hybrid DFT (HSE06) predicts that langasite-type CNGS has a magnetic moment of 0.00 μB per formula unit.